Simulation summary

r²SCAN gives trigonal CaYIO6 [P-31c, No. 163] a unit cell volume of 252.7 Å³ and a number of atoms in the cell of 18. r²SCAN predicts that FeNi3Al4 [Im-3m] has a unit cell volume (16 atoms) of 189.0 Å³. r²SCAN predicts that Zn2HfO4 [P4122] has a unit cell volume (28 atoms) of 327.9 Å³ and a volume per atom of 11.71 Å³. r²SCAN gives triclinic Cs5Ge2TeS6 [P-1, No. 2] a unit cell volume (Z = 2) of 1046 Å³. r²SCAN+rVV10 gives orthorhombic Ga2SiTe5 [Pnnm, No. 58] a unit cell volume (32 atoms) of 1032 Å³. r²SCAN gives ThCo2C2 [I4/mmm] a unit cell volume of 117.8 Å³ and a number of formula units Z of 2. MACE-MPA-0 (machine-learned potential) gives cubic barium arsenide (Ba4As3) [I-43d, No. 220] a unit cell volume of 1113 Å³, a number of formula units Z of 4 and a volume per atom of 39.74 Å³. r²SCAN+rVV10 gives Ca2SnS4 [I-4] a unit cell volume (14 atoms) of 421.7 Å³. GGA-PBEsol gives Mg2CdZn3O6 [R3] a unit cell volume (hexagonal axes, 36 atoms) of 448.4 Å³. r²SCAN gives tetragonal Ti2Nb2In intermetallic [P4/nmm, No. 129] a unit cell volume (Z = 2) of 182.2 Å³ and a volume per atom of 18.22 Å³. r²SCAN gives tetragonal VNbWRu3 intermetallic [P4mm, No. 99] a unit cell volume of 88.34 Å³ and a number of formula units Z of 1. SevenNet-l3i5+D3(BJ) (machine-learned potential) gives CuH [P63mc] a unit cell volume (Z = 2) of 30.48 Å³. MACE-MPA-0 (machine-learned potential) gives tetragonal CuZr2 a unit cell volume of 117.4 Å³, a number of formula units Z of 2 and a volume per atom of 19.56 Å³. PET-MAD-S 1.6 (machine-learned potential) predicts that orthorhombic CSi4 [Imm2, No. 44] has a unit cell volume of 309.4 Å³ and a number of formula units Z of 4. revPBE gives tetragonal Al2AsSb [P-4m2, No. 115] a unit cell volume of 108.9 Å³ and a number of atoms in the cell of 4. r²SCAN+rVV10 gives rhombohedral Sb2Po2S [R-3m, No. 166] a unit cell volume (hexagonal axes) of 466.5 Å³ and a number of atoms in the cell of 15.